First-principles data

Q: What does r2SCAN give for MgNiRh2C (space group P4/mmm)?
A: The cell volume (5 atoms) is 61.55 Å³.

Task: estimate the r2SCAN result for Ga3Ge4P3 (space group No. 44).
Answer: unit cell volume 425.6 Å³, number of atoms in the cell 20 and volume per atom 21.28 Å³

Task: estimate the r²SCAN+rVV10 result for K2La2Zn13 (space group No. 166).
Answer: conventional cell volume (hexagonal axes) 1041 Å³ and number of formula units Z 3

Task: estimate the MACE-MPA-0 (machine-learned potential) result for rocksalt calcium sulphide (space group No. 225).
Answer: unit cell volume (8 atoms) 187.5 Å³

Q: What does r2SCAN give for Sc4Mn2Ga3C3 (space group No. 15)?
A: The unit cell volume is 701.3 Å³ and the number of formula units Z is 4.

Q: What does PBE give for Tl3As5O9 (space group No. 157)?
A: The unit cell volume (Z = 1) is 378.8 Å³.

Q: What does r²SCAN+D3(BJ) give for Na2La2SbCl5 (space group No. 139)?
A: The cell volume V (20 atoms) is 675.0 Å³.

Task: estimate the r2SCAN result for CuO (space group P42/mmc).
Answer: cell volume 42.94 Å³ and number of formula units Z 2

Task: estimate the r²SCAN+rVV10 result for TiCrN2 (space group No. 166) (remark: doubtful).
Answer: unit-cell volume (hexagonal axes, 12 atoms) 110.2 Å³

Task: estimate the r²SCAN+rVV10 result for Ba2Ru2HgAs2 (space group No. 38).
Answer: conventional cell volume 364.4 Å³ and number of atoms in the cell 14

Q: What does PET-OMat-S (machine-learned potential) give for Heusler NbCo2Al (space group Fm-3m)?
A: The unit-cell volume is 212.7 Å³ and the number of formula units Z is 4.

Q: What does PBE give for MnFeNi2 (space group I-4m2)?
A: The conventional cell volume (Z = 2) is 94.46 Å³.